- tetragonal ordered CdSe₀.₅S₀.₅ [P-4m2, #115], S-on-Cd antisite defect (S_Cd), in the growth that favours it most: r²SCAN+rVV10 with HSE06 band edges formation energy with Fermi level at valence band top (charge +2) 1.57 eV, formation energy with Fermi level at valence band top (charge +1) 1.62 eV, formation energy with Fermi level at valence band top (charge 0) 2.08 eV, formation energy with Fermi level at valence band top (charge -1) 3.52 eV, formation energy with Fermi level at valence band top (charge -2) 5.13 eV
- hexagonal RuCo₂Ni [P-6m2, #187]: DFT (PBEsol) formation energy 0.12 eV/atom
- PrBi [Fm-3m]: r²SCAN + spin-orbit coupling (remark: The undoped crystal's own electrons and holes change the coefficient by 10 μV/K or more up to 10²⁰ per cm³ at 300 K, up to 10²¹ at 600 K and up to 10²¹ at 900 K, and the second set's often at heavier doping and lower temperature too. Those values, of which some even have their sign reversed, hang on the overlap, and on giving electrons and holes the same relaxation time. r2SCAN can close a real gap. In the DFT code and without spin-orbit coupling, HSE06 gives these bands no gap) undoped Seebeck coefficient with scattering by density of states (300 K) -7 μV/K, undoped Seebeck coefficient with scattering by density of states (600 K) -3 μV/K, undoped Seebeck coefficient with scattering by density of states (900 K) 3 μV/K
- orthorhombic Cr₃Ni [Cmmm, #65]: DFT (r2SCAN) magnetic moment 0.00 μB/atom
- SrCuIrO5 [C2/c]: hybrid DFT (HSE06) theoretical band gap 1.09 eV
- monoclinic SrCm₂F₈ [C2/m, #12]: hybrid DFT (HSE06) theoretical least direct gap 7.08 eV, theoretical band gap with spin-orbit coupling 6.11 eV
- cubic AgTeF₆ [Fm-3m, #225]: DFT (r2SCAN) lowest optical phonon at the zone centre (negative if imaginary) 28.14 cm⁻¹
- tetragonal RbAuF₄ [I4/mcm, #140]: DFT (r2SCAN) vibrational free energy (50 K) 42 meV/atom, vibrational free energy (100 K) 36 meV/atom, vibrational free energy (200 K) 14 meV/atom, vibrational free energy (298 K) -17 meV/atom, vibrational free energy (600 K) -153 meV/atom, vibrational free energy (1000 K) -391 meV/atom
- TiCoNiPt [Pmmm]: DFT (r2SCAN) quadrupole coupling size (Co) 29.4 MHz, highest NQR line (Co) 6.03 MHz, field gradient Vzz (Ni) -0.21 ×10²¹ V/m², quadrupole coupling size (Ni) 0.839 MHz, highest NQR line (Ni) 0.420 MHz
- NiPd5Au4 [P4/mmm]: DFT (r2SCAN) magnetic moment 0.00 μB/atom
- triclinic Cr₅(PO₄)₄ [P-1, #2]: r²SCAN+U elastic constant (C45) 1.3 GPa, elastic constant (C46) -6.4 GPa, elastic constant (C56) 5.2 GPa
- Cu2ZnTeO6 [C2/c]: r²SCAN+U mean Bader basin volume (Cu) 11.4 Å³, mean Bader basin volume (Zn) 11.7 Å³, mean Bader basin volume (Te) 8.8 Å³, mean Bader basin volume (O) 13.7 Å³
- triclinic NiVO₃ [P-1, #2]: r²SCAN+U elastic constant (C11) 356 GPa, elastic constant (C12) 160 GPa, elastic constant (C13) 133 GPa, elastic constant (C22) 299 GPa, elastic constant (C23) 129 GPa, elastic constant (C33) 298 GPa
- Na2P [P-6m2]: DFT (r2SCAN) (remark: the magnetic order is undecided) largest atomic moment 0.18 μB, magnetisation 0.05 T, size of the spin polarisation at Fermi level 61 %, lead of parallel spins over the best other order 1 meV per magnetic atom
- tetragonal SrMg₂ZnSn [I4mm, #107], recoil-free γ-ray resonance absorption by tin-119: DFT (r2SCAN) isomer shift against CaSnO3 or SnO2 (Sn) 1.87 mm/s, quadrupole splitting (Sn) -0.41 mm/s, field gradient Vzz (Sn) 4.95 ×10²¹ V/m², field gradient's asymmetry (Sn) 0.00
- HfNi12Zn2Ga [P4/mmm]: DFT (r2SCAN) net spin moment (with spin-orbit coupling) 3.80 μB per formula unit
- rhombohedral ordered Hg₀.₅Cd₀.₅Se₀.₅S₀.₅ [R3m, #160], Hg vacancy defect (Vac_Hg), in the growth that favours it most: r²SCAN+rVV10 with HSE06 band edges (remark: further charges may be stable) formation energy with Fermi level at valence band top (charge +2) 1.17 eV, formation energy with Fermi level at valence band top (charge 0) 1.41 eV, formation energy with Fermi level at valence band top (charge -2) 2.11 eV
- tetragonal CuAl₅Te₈ [P-42m, #111]: PBEsol, with the gap widened to HSE06's electronic permittivity with the gap widened to HSE06's 7.7, static permittivity with the gap widened to HSE06's 9.9
- triclinic Rb₂PbO₂ [P-1, #2]: r²SCAN+rVV10 electron density of states mass 0.88 m_e, effective density of conduction states at 300 K 2.1e+19 per cm³, distance to the next conduction band 0.57 eV, hole mass 3.1 m_e, hole density of states mass 3.5 m_e, effective density of valence states at 300 K 1.7e+20 per cm³
- monoclinic Sr₄CaYCu₄Co₂O₁₄ [C2/m, #12]: r²SCAN+U shear modulus 61.1 GPa, Young's modulus 157 GPa, Poisson ratio 0.29, density 5.38 g/cm³, hydrostatic bulk modulus 123 GPa, universal anisotropy index 0.10
- La3Y2Si5 [Cmcm]: DFT (r2SCAN) density 5.01 g/cm³, energy above competing phases 17 meV/atom, cohesive energy 5.17 eV/atom, states at Fermi level 0.68 per eV per atom
- Li2Ba2ThS5 [C2/m]: r²SCAN+rVV10 hole mass (at 13° from the normal to the ab plane) 0.39 m_e, hole mass (along b) 4.2 m_e, hole mass (at 13° from a) 6.7 m_e
- orthorhombic LaPd₁₀Pt₂ [Fmmm, #69]: DFT (r2SCAN) states at the Fermi level per eV per atom of its element (La 5d) 0.21, states at the Fermi level per eV per atom of its element (La 4f) 0.016, states at the Fermi level per eV per atom of its element (Pd 4d) 1.06, states at the Fermi level per eV per atom of its element (Pt 5d) 1.40
- monoclinic RbC₂O₂ [C2/m, #12]: DFT (r2SCAN) field gradient Vzz (Rb) 2.91 ×10²¹ V/m², field gradient's asymmetry (Rb) 0.51, quadrupole coupling size (Rb) 9.39 MHz, highest NQR line (Rb) 4.90 MHz, field gradient Vzz (C) 3.45 ×10²¹ V/m², field gradient's asymmetry (C) 0.44